r2SCAN predicts that SnNiY₂ [P2₁/m, #11] has an elastic constant (C11) of 140 GPa, an elastic constant (C12) of 51.0 GPa, an elastic constant (C13) of 34.4 GPa, an elastic constant (C22) of 111 GPa, an elastic constant (C23) of 77.0 GPa and an elastic constant (C33) of 102 GPa.

r2SCAN gives trinickel phosphide (Ni₃P) [Pnma, #62] an elastic constant (C44) of 76.8 GPa, an elastic constant (C55) of 69.7 GPa and an elastic constant (C66) of 87.7 GPa.

r2SCAN gives SnZr₂La [Cmcm, #63] an elastic constant (C44) of 33.6 GPa, an elastic constant (C55) of 63.2 GPa and an elastic constant (C66) of 35.2 GPa.

r2SCAN gives SiO2 [C2221] an elastic constant (C44) of 34.7 GPa, an elastic constant (C55) of 26.1 GPa and an elastic constant (C66) of 15.4 GPa.

r2SCAN predicts that AgCu₇ [Cmmm, #65] has an elastic constant (C44) of 77.8 GPa, an elastic constant (C55) of 83.0 GPa and an elastic constant (C66) of 24.1 GPa.

r2SCAN+rVV10 gives C₁₁H₁₄ClNO₂ [P2₁, #4] an elastic constant (C44) of 6.8 GPa, an elastic constant (C55) of 9.0 GPa, an elastic constant (C66) of 6.6 GPa, an elastic constant (C15) of 1.6 GPa, an elastic constant (C25) of 1.5 GPa and an elastic constant (C35) of 2.0 GPa.

r2SCAN predicts that Ti₆Ba₂O₁₁N₂ [Cm, #8] has an elastic constant (C46) of 8.3 GPa.

r2SCAN gives Pt₅Fe₂ [C2/c, #15] an elastic constant (C46) of -22.2 GPa.